In2AgSn2 [P3m1]
functional: r²SCAN
volume of the unit cell: 131.9 Å³
number of atoms in the cell: 5

Ag2CoIrTe4 [P2/m]
functional: MACE-MPA-0 (machine-learned potential)
volume of the unit cell: 211.2 Å³
number of atoms in the cell: 8

NiO2F [C222_1]
functional: GGA-PBEsol
volume of the unit cell (Z = 4): 149.8 Å³

Cu2MgO4 [I4_1/amd]
functional: r2SCAN+U
volume of the unit cell: 313.0 Å³
number of atoms in the cell: 28
volume per atom: 11.18 Å³

YPtGe [Pnma]
functional: GGA-PBE
volume of the unit cell (12 atoms): 236.0 Å³

Nb3Ru [Cmcm]
functional: GGA-PBEsol
volume of the unit cell: 260.7 Å³
number of atoms in the cell: 16

D03 Cu3Al
functional: r²SCAN
volume of the unit cell: 193.3 Å³
number of atoms in the cell: 16
volume per atom: 12.08 Å³

HgZn3Te4 [P3m1]
functional: PET-OMat-S+D3(BJ) (machine-learned potential)
volume of the unit cell (8 atoms): 238.9 Å³